Simulation summary

- Hf2ZrSe3Te3 (P31m): rVV10 formation energy -1.03 eV/atom
- BaCN$_2$ (R-3c): r2SCAN formation energy -0.89 eV/atom [measured: BaCN2 (phase not stated): formation enthalpy -63.6 kcal/mol (298 K)]
- Sr$_3$TiMo$_2$O$_9$ (C2): r²SCAN+U formation energy -2.90 eV/atom
- Hf$_2$Ti$_2$N$_3$ (I4/mmm): MACE-MPA-0 (machine-learned potential) formation energy -1.62 eV/atom
- MgPd14Sn (P4/mmm): r2SCAN formation energy -0.26 eV/atom
- K$_2$CdSnTe$_2$Se$_2$ (Fmm2): HSE06 formation energy -0.84 eV/atom
- melilite-type Y$_2$Be$_2$GeO$_7$: r2SCAN formation energy -3.13 eV/atom
- Zn$_5$Se$_3$Te$_2$ (R3m): PBEsol formation energy -0.54 eV/atom